| compound | symmetry | case | functional | remark | result |
|---|---|---|---|---|---|
| ZrFeAs2 | P4/nmm | - | r2SCAN meta-GGA | - | site-averaged Fe spin moment (incl. induced contributions) 2.69 μ_B |
| monoclinic CaCuMnSe4Zn | Cm, #8 | - | r2SCAN meta-GGA | - | maximum local magnetic moment 4.26 μ_B; magnetization 0.00 T; absolute DOS spin polarization at EF 0.00 %; energy of the lowest non-ferromagnetic order relative to the ferromagnetic state -102 meV per magnetic atom |
| Cr3Ti4(PO4)6 | P-1 | - | r2SCAN+U | without LO-TO splitting | highest optical phonon frequency at Γ 1195 cm-1 |
| orthorhombic CsF6PbRh | Imma, #74 | - | r2SCAN meta-GGA | - | E_hull 19 meV atom⁻¹; cohesive energy (E_coh) 3.95 eV/atom; D_calc 5.66 g/cc; formation energy with SOC -2.333 eV/atom |
| orthorhombic NSbTi2V | Cmcm, #63 | - | r2SCAN meta-GGA | - | PDOS(EF) of titanium 3d orbitals per eV per atom of Ti 0.72; PDOS(EF) of vanadium 3d orbitals per eV per atom of V 1.00; PDOS(EF) of antimony 5s orbitals per eV per atom of Sb 0.014; PDOS(EF) of antimony 5p orbitals per eV per atom of Sb 0.12; PDOS(EF) of nitrogen 2p orbitals per eV per atom of N 0.039 |
| tetragonal PtRu3Si4Y2 | P-4m2, #115 | neutral silicon vacancy (next to 2 Pt, 2 Ru and 1 Si), 30-atom supercell | DFT (PBEsol) | - | D(E) averaged from about 0.4 eV below to about 0.4 eV above EF 0.523 states/eV per atom |
| tetragonal GaLaO4Rb2 | I-4, #82 | - | r2SCAN meta-GGA | - | E_hull 83 meV atom⁻¹; cohesive energy (E_coh) 4.79 eV/atom; D_calc 4.62 g/cc |
| hexagonal Pd3SrZn2 | P6/mmm, #191 | - | r2SCAN meta-GGA | - | B0 104 GPa |
| monoclinic Ge2MoNb2Si4 | C2, #5 | under an applied pressure of 6 GPa | r2SCAN meta-GGA | - | a-axis lattice constant 4.727 Å; b 8.261 Å; cell parameter along the c axis 6.557 Å; D_calc 6.996 g/cc; average distance from each atom to its closest neighbor 2.545 Å; average Nb-site bond length (10 nearest neighbors) 2.687 Å |
| orthorhombic B4HoMo | Pbam, #55 | hydrogen at an interstitial site, under the most favorable growth conditions for the defect | r2SCAN with HSE06 band edges | - | charge-state +1 formation energy (EF at the VB maximum) 1.30 eV; charge-state 0 formation energy (EF at the VB maximum) 1.80 eV |
| rhombohedral PoRb3Se3Ta | R3m, #160 | - | r2SCAN+rVV10 | - | Ta quadrupolar coupling magnitude 584 MHz; highest Ta NQR frequency 125 MHz; principal component of the electric field gradient at the polonium site 28.5 ×10²¹ V/m²; EFG asymmetry (Po) 0.00; principal component of the electric field gradient at the selenium site 3.75 ×10²¹ V/m²; EFG asymmetry (Se) 0.11 |
| tetragonal CaO9V4 | P4/n, #85 | temp. 300 K | r2SCAN+U | - | upper cut-off frequency enclosing 50% of the integrated spectral thermal conductivity κ(ω) for 100 nm grains 86 cm-1; upper cut-off frequency enclosing 90% of the integrated spectral thermal conductivity κ(ω) for 100 nm grains 346 cm-1 |
| tetragonal C33H20 | I-4, #82 | - | r2SCAN+rVV10 shifted to the HSE06 gap | - | refractive index n (λ → ∞) 1.85; electronic contribution to the dielectric constant 3.43; refractive index at 589 nm 1.92; optical anisotropy Δn in the long-wavelength limit 0.044; 589 nm birefringence 0.050; constringence 16 |
| rhombohedral SSe3Te3Y8 | R-3m, #166 | - | r2SCAN+rVV10 | - | PDOS(EF) of yttrium 4d orbitals per eV per atom of Y 0.53; PDOS(EF) of tellurium 5s orbitals per eV per atom of Te 0.006; PDOS(EF) of tellurium 5p orbitals per eV per atom of Te 0.045; PDOS(EF) of selenium 4p orbitals per eV per atom of Se 0.039; PDOS(EF) of sulfur 3p orbitals per eV per atom of S 0.032 |
| InGa3O6 | C2/c | - | the RPA on the rivals' mixture (on r2SCAN's orbitals) | - | RPA energy relative to competing phases 4 meV atom⁻¹ |
| amorphous Lu37Hf34Ti29 oxide | - | - | r2SCAN+rVV10 | a learned potential made the glass | material density 7.73 g/cc |
| Sc2PdPt | P4/mmm | - | PET-OMat-S (machine-learned potential) | without LO-TO splitting | highest optical phonon frequency at Γ 271 cm-1 |
| orthorhombic AgO4Te | Cccm, #66 | - | r2SCAN meta-GGA | - | Te–O nearest-neighbor distance 1.91 Å; Ag–O nearest-neighbor distance 2.16 Å |
| rhombohedral Nb3O6Ti | R-3, #148 | - | HSE06 hybrid DFT | - | calculated min. direct gap 1.53 eV |
| orthorhombic S2Sr3Te | Immm, #71 | - | r2SCAN+rVV10 | - | B0 46 GPa |
| monoclinic AuPd2Pt | C2/m, #12 | (11-20) face, 8.3 Å slab | r2SCAN meta-GGA | - | E_surf 1.7 J m-2 |
| Ga4SiO4 | I-4 | - | SevenNet-l3i5 (machine-learned potential) | - | G_Hill 23.93 GPa; E_VRH 64.60 GPa; c11 87.24 GPa; c12 52.77 GPa; c13 67.02 GPa; c33 112.9 GPa |
| tetragonal AgF8Li2Zr | I-4, #82 | - | r2SCAN meta-GGA | - | magnetic moment on the silver atom 0.61 μ_B |
| monoclinic Ag2BaGeS2Se2 | C2, #5 | - | r2SCAN+rVV10 and r2SCAN | - | valence-band Fröhlich constant 1.20; binding energy of the hole polaron 24 meV; polaron-renormalized hole effective mass 0.51 m₀; ⟨ħω_LO⟩ 20 meV |
| orthorhombic Ba3InZn | Cmcm, #63 | - | r2SCAN+rVV10 | - | wavelength of the reflectance dip 600 nm; dip reflectance 55 % |
| triclinic Al11Fe4 | P-1, #2 | - | r2SCAN meta-GGA | - | magnetization M 0.2 μB/atom |
| triclinic FeMg2MoO6 | P1, #1 | - | HSE06 hybrid DFT | - | calculated energy band gap 1.4 eV |
| Ba2Rh2Sn3 | C2/m | - | r2SCAN meta-GGA | - | density of states at the Fermi level 0.43 per eV per atom |
| Sr5Ca7 | Pmm2 | - | r2SCAN meta-GGA | - | cohesive energy (E_coh) 1.94 eV/atom; D_calc 2.05 g/cc |
| Cs4MoF7 | C2/m | - | r2SCAN+U | - | Bader volume averaged over Cs sites 36.5 Å3; Bader volume averaged over Mo sites 12.5 Å3; Bader volume averaged over F sites 17.1 Å3 |
| triclinic As3In4K4P | P1, #1 | - | r2SCAN meta-GGA | doubtful | electron effective mass 0.21 m₀ |
| tetragonal AgInIrMg | P-42m, #111 | - | MS-PBEl | doubtful: it includes the strain energy of another functional's geometry | ΔHf -0.2 eV/atom |